Simulation summary

Compound	Symmetry	Theory	Result
hexagonal YV₆Sn₂Ge₄	No. 191	DFT-r2SCAN	elastic constant (C11) 284 GPa; elastic constant (C12) 74.3 GPa; elastic constant (C13) 70.0 GPa; elastic constant (C33) 335 GPa; elastic constant (C44) 89.6 GPa
orthorhombic CaBiCr₂O₆	No. 31	r2SCAN+U	elastic constant (C11) 295 GPa; elastic constant (C12) 132 GPa; elastic constant (C13) 142 GPa; elastic constant (C22) 295 GPa; elastic constant (C23) 136 GPa; elastic constant (C33) 291 GPa
monoclinic SrCaCrNbO₆	No. 7	r2SCAN+U and HSE06	elastic constant (C44) 102 GPa; elastic constant (C55) 97.0 GPa; elastic constant (C66) 106 GPa; elastic constant (C15) -1.5 GPa; elastic constant (C25) -2.3 GPa; elastic constant (C35) 5.3 GPa
Sc2CoNi	Fm-3m	DFT-r2SCAN	elastic constant (C11) 193 GPa; elastic constant (C12) 62.5 GPa; elastic constant (C44) 64.5 GPa
rhombohedral AgIn₂SbO₆	No. 146	DFT-r2SCAN	elastic constant (C11) 250 GPa; elastic constant (C12) 142 GPa; elastic constant (C13) 92.6 GPa; elastic constant (C33) 179 GPa; elastic constant (C44) 35.7 GPa; elastic constant (C14) 3.0 GPa
tetragonal CoNiGa₂	No. 123	DFT-r2SCAN	elastic constant (C11) 297 GPa; elastic constant (C12) 81.0 GPa; elastic constant (C13) 148 GPa; elastic constant (C33) 227 GPa; elastic constant (C44) 108 GPa; elastic constant (C66) 54.7 GPa
monoclinic LiInI₄	No. 14	r2SCAN+rVV10	elastic constant (C11) 29.3 GPa; elastic constant (C12) 5.7 GPa; elastic constant (C13) 8.1 GPa; elastic constant (C22) 17.6 GPa; elastic constant (C23) 6.6 GPa; elastic constant (C33) 21.2 GPa
Ba5Al2Ge7	C2/m	DFT-r2SCAN	elastic constant (C11) 72.2 GPa; elastic constant (C12) 22.1 GPa; elastic constant (C13) 22.9 GPa; elastic constant (C22) 77.0 GPa; elastic constant (C23) 23.8 GPa; elastic constant (C33) 81.5 GPa
cubic Sc₃MgC	No. 221	DFT-r2SCAN	elastic constant (C11) 174 GPa; elastic constant (C12) 45.0 GPa; elastic constant (C44) 66.5 GPa
monoclinic C₅H₈N₁₀	No. 4	r2SCAN+rVV10	elastic constant (C46) 3.9 GPa
monoclinic ordered Mg₀.₅Cd₀.₅Te	No. 8	r2SCAN+rVV10	elastic constant (C44) 16.9 GPa; elastic constant (C55) 13.9 GPa; elastic constant (C66) 9.9 GPa; elastic constant (C15) 2.0 GPa; elastic constant (C25) 4.3 GPa; elastic constant (C35) -6.2 GPa
orthorhombic Nb₃SiB	No. 63	DFT-r2SCAN	elastic constant (C11) 338 GPa; elastic constant (C12) 174 GPa; elastic constant (C13) 110 GPa; elastic constant (C22) 271 GPa; elastic constant (C23) 146 GPa; elastic constant (C33) 410 GPa
monoclinic HfZr₂Pd₄P₄	No. 6	DFT-r2SCAN	elastic constant (C11) 192 GPa; elastic constant (C12) 110 GPa; elastic constant (C13) 101 GPa; elastic constant (C22) 232 GPa; elastic constant (C23) 118 GPa; elastic constant (C33) 275 GPa
β-Ta₂H	No. 21	DFT-r2SCAN	elastic constant (C11) 270 GPa; elastic constant (C12) 167 GPa; elastic constant (C13) 155 GPa; elastic constant (C22) 331 GPa; elastic constant (C23) 177 GPa; elastic constant (C33) 345 GPa
orthorhombic V₆ZnAl₅	No. 71	DFT-r2SCAN	elastic constant (C44) 162 GPa; elastic constant (C55) 112 GPa; elastic constant (C66) 65.5 GPa
orthorhombic MgCrVS₄	No. 74	DFT-r2SCAN	elastic constant (C11) 128 GPa; elastic constant (C12) 44.1 GPa; elastic constant (C13) 74.4 GPa; elastic constant (C22) 139 GPa; elastic constant (C23) 74.4 GPa; elastic constant (C33) 123 GPa